First-principles data

Within r2SCAN+rVV10, orthorhombic Sr-In-Bi compound Sr3InBi3 (Pnma) is found to have a shear modulus of 19.7 GPa, a Young's modulus of 49.2 GPa, a Poisson ratio of 0.25, a density of 6.59 g/cm³, a hydrostatic bulk modulus of 32.4 GPa and a universal anisotropy index of 0.10.
Ba3ZnIr2O9 (P63/mmc) was studied in r²SCAN, where its elastic constant (C11) equals 197 GPa, its elastic constant (C12) equals 89.5 GPa, its elastic constant (C13) equals 76.6 GPa, its elastic constant (C33) equals 246 GPa and its elastic constant (C44) equals 34.9 GPa.
tetragonal Y-Mn-Ga compound Y3MnGa12 (P4/mmm) was studied in r²SCAN, where its nearest neighbours (Ga–Ga) equals 2.77 Å, its nearest neighbours (Mn–Ga) equals 2.77 Å and its nearest neighbours (Y–Ga) equals 2.96 Å.
Within r²SCAN, Ni3Pt3Al2 (Pmmm) is found to have a calculated band gap with spin-orbit coupling of 0.00 eV.
Within r2SCAN+rVV10, orthorhombic KCaInTe3 (potassium calcium indium telluride) (Cmcm) is found to have an electrons per atom (filled shells, K 3p) of 6.0, a band centre from the valence band top (filled shells, K 3p) of -13.93 eV, an electrons per atom (filled shells, In 5s) of 1.1, a band centre from the valence band top (filled shells, In 5s) of -5.98 eV, an electrons per atom (filled shells, In 5p) of 1.9 and an electrons per atom (filled shells, Te 5s) of 1.8.
Within r²SCAN, tetragonal Zr-Ni-Pt-Zn compound ZrNiPtZn (I-4m2) is found to have an absorption of a small sphere in water (400 to 700 nm) of 13 μm²/μm³ and an absorption of a small sphere in water (700 to 1350 nm) of 4.5 μm²/μm³.
Within r²SCAN, the (100) surface of MnCoRhGa (F-43m) (ending in CoRh over MnGa) is found to have a work function of 4.46 eV.
Within r²SCAN, tetragonal CaCu6As2 (calcium copper arsenide) (P4/mmm) is found to have a density of 6.94 g/cm³, a cohesive energy of 3.75 eV/atom and a states at Fermi level of 0.285 per eV per atom.
rocksalt manganese mononitride(210) surface (Fm-3m) (top layer a half layer of MnN, then MnN) was studied in r²SCAN, where its moment within spheres of topmost atoms (Mn) equals 3.60 μB.
orthorhombic GdIr2B2 (gadolinium iridium boride) (Fddd) was studied in r²SCAN, where its bulk modulus equals 208 GPa.
monoclinic TiSn9O20 (titanium tin oxide) (C2/m) (evaluated at temperature T = 300 K) was studied in r²SCAN, where its lattice thermal conductivity equals 24 W/(m K), its isotopically pure lattice thermal conductivity equals 24 W/(m K), its lattice thermal conductivity in 100 nm grains equals 13 W/(m K), its lattice thermal diffusivity equals 9.2 mm²/s, its isochoric heat capacity equals 2.58 MJ/(m³ K) and its heat capacity weighted anharmonic linewidth percent of frequency equals 0.97.
Within r²SCAN, rhombohedral Hf2PS (R3m) is found to have a colour CIELAB (L*) of 83, a colour CIELAB (a*) of -4, a colour CIELAB (b*) of 17 and a colour CIELAB (C*) of 18.
Within r²SCAN, tetragonal BaCuAgGe2 (barium copper silver germanide) (I-4m2) is found to have a mean interband ε2 from 800 to 2500 nm of 10.
PtSe2 (0001) [P-3m1]/Rh (100) [Fm-3m] was studied in r2SCAN+rVV10, where its work of separation equals 2.12 J/m², its shortest distance across equals 2.37 Å and its contact potential equals -0.235 eV.
tetragonal Ru-Ni-Cu-Al compound Ru6NiCu2Al5 (P4mm) was studied in LAK, where its density of states within about 0.4 eV of the Fermi level equals 0.869 states/eV per atom.
Within r2SCAN+rVV10, orthorhombic NaCuUTe3 (sodium copper uranium telluride) (Cmcm) is found to have a magnetic moment of 0.00 μB per atom.
Within LDA, Mg3Cd5C4 (P-43m) is found to have a highest zone-centre vibration of the computed cell of 482.4 cm⁻¹.
Within BLYP, Bi_{Sn} in tetragonal SnSi5C6 (P-4m2) (substitution level 1/4) is found to have a calculated widest gap near the Fermi level of 1.371 eV and a calculated gap between filled and empty levels of 0.000 eV.
Within r²SCAN, tetragonal Pt4Sr2GeAs3 (P-4m2) is found to have a width of hyperbolic range of 0.00 eV and a mean interband ε2 from 800 to 2500 nm of 28.
Within r²SCAN, rhombohedral KPd2O3 (potassium palladium oxide) (R-3m) is found to have an electron Frohlich coupling of 2.52, an electron polaron binding of 113 meV, a hole Frohlich coupling of 2.06, a hole polaron binding of 90 meV and a mean longitudinal polar phonon of 45 meV.
Within Boltzmann equation in PET-OMat, on a structure that the potential relaxed and DFT didn't, NiS2O7 (P21/c) (temperature: 300) is found to have a mean lattice thermal conductivity at 300 K by the Boltzmann equation in a learned potential of 1.67 W/(m K), a lattice thermal conductivity in its best direction at 300 K by the Boltzmann equation in a learned potential of 2.08 W/(m K), a lattice thermal conductivity in its worst direction at 300 K by the Boltzmann equation in a learned potential of 1.43 W/(m K), a ratio of the best direction's lattice thermal conductivity to the worst's at 300 K by the Boltzmann equation in a learned potential of 1.46, a mean lattice thermal conductivity with one isotope of each element at 300 K by the Boltzmann equation in a learned potential of 1.68 W/(m K) and a mean width of the phonons, as a share of their frequency, at 300 K by the Boltzmann equation in a learned potential of 3.94 %.
Within r2SCAN0, Co4Nb2O9 (P-3c1) (remark: in its own antiferromagnetic order) is found to have a magnetic moment of 0.00 μB per atom.
rhombohedral HfSeH2 (R-3m) ((0001) biaxial strain, ε∥ = -3%, ε⊥ = 0) was studied in HSE06+D3, where its calculated band gap equals 0.95 eV.
Within r²SCAN, monoclinic FeZnBa2LiN3 (Cc) is found to have a volume of 17.9 Å³ per atom.